Simulation summary

| Compound | Symmetry | Case | Method | Reflectance at 589 nm [%] | Refractive index at 589 nm | Extinction coefficient at 589 nm | Refractive index at 193 nm | Extinction coefficient at 193 nm |
|---|---|---|---|---|---|---|---|---|
| Zr$_3$Ti$_3$Sn$_2$ | P$\bar{6}$m2, no. 187 | superlattice, 1/1 stacking | WC | 54.15 | 2.971 | 3.186 | 1.209 | 2.542 |
| WNi$_3$ | P6$_3$/mmc, no. 194 | - | r2SCAN+rVV10 | 64.64 | 5.170 | 4.517 | 1.117 | 2.265 |